Compound & Space group & System & Functional & Remark & Result & lab value \\
\hline
Mo$_3$Ru$_3$Ga$_2$ & R3m, No. 160 & - & r²SCAN-L & doubtful: the average over energy may be far from the value at the Fermi level itself, and can even change the other way & density of states within about 0.2 eV of the Fermi level 0.413 states/eV per atom & - \\
NiGe & - & (10-10) film, about 10 Å thick, with Pd for the outermost Ni & PBEsol & - & density of states within about 0.2 eV of the Fermi level 0.584 states/eV per atom & - \\
Cu$_2$SnSb & R$\bar{3}$m, No. 166 & keeping the Au$_2$SnSb lattice & LDA & - & density of states within about 0.2 eV of the Fermi level 0.496 states/eV per atom; mean Fermi velocity 8.349 10⁵ m/s & - \\
ZrPd$_5$Ga & P4/mmm, No. 123 & uniaxial strain ε = -2% along [001] & AM05 & - & density of states within about 0.2 eV of the Fermi level 0.174 states/eV per atom & - \\
Sr$_2$InBi$_5$ & Cmmm, No. 65 & +2.25% shear, axes [100] and [010] & r²SCAN & - & density of states within about 0.2 eV of the Fermi level 0.588 states/eV per atom; energy relative to the unstrained cell 1.260 meV/atom; shear stress 0.560 GPa & - \\
TaRhNi$_4$ & F$\bar{4}$3m, No. 216 & - & HSE06 & - & density of states within about 0.2 eV of the Fermi level 0.624 states/eV per atom & - \\
LaAuSTe & R$\bar{3}$m, No. 166 & 2D sheet, 1 monolayer & r²SCAN+D3(BJ) & - & density of states within about 0.2 eV of the Fermi level 0.032 states/eV per atom & - \\
RhIn & C2/m, No. 12 & - & mBEEF & - & density of states within about 0.2 eV of the Fermi level 0.521 states/eV per atom; mean Fermi velocity 5.310 10⁵ m/s & - \\
CaLu$_2$Ru & P4/mmm, No. 123 & keeping the CaY$_2$Ru lattice & PBEsol & - & density of states within about 0.2 eV of the Fermi level 0.683 states/eV per atom; Drude plasma energy (mean over directions) 3.319 eV; Drude plasma energy (in the basal plane) 2.890 eV; Drude plasma energy (along c) 4.043 eV; resistivity times mean free path, ρλ (mean over directions) 21.60 10⁻¹⁶ Ω m²; resistivity times mean free path, ρλ (in the basal plane) 26.47 10⁻¹⁶ Ω m² & - \\
HfTiPd$_2$Cu$_2$Al$_2$ & P$\bar{4}$m2, No. 115 & - & PBEsol & - & density of states within about 0.2 eV of the Fermi level 0.459 states/eV per atom; shear modulus (Hill average) 43.87 GPa; Young's modulus (Hill average) 120.6 GPa; elastic constant C11 244.0 GPa; elastic constant C12 87.49 GPa; elastic constant C13 149.8 GPa & - \\
bcc Nb & - & - & LDA & - & density of states within about 0.2 eV of the Fermi level 1.480 states/eV per atom; mean Fermi velocity 5.769 10⁵ m/s; Young's modulus (Hill average) 66.03 GPa; elastic constant C11 273.3 GPa; elastic constant C12 150.9 GPa; elastic constant C44 10.13 GPa & Young's modulus = 105 GPa (293 K, isotropic aggregate), C11 = 247.4 GPa (bcc, single crystal, ultrasonic), C12 = 134.5 GPa (bcc, single crystal, 300 K, adiabatic), C44 = 28.7 GPa (bcc, single crystal, adiabatic) \\
IrPt3 & Pmmm & - & r²SCAN & - & density of states within about 0.2 eV of the Fermi level 1.502 states/eV per atom; mean Fermi velocity 3.215 10⁵ m/s; Drude plasma energy (mean over directions) 6.646 eV; resistivity times mean free path, ρλ (mean over directions) 4.947 10⁻¹⁶ Ω m² & - \\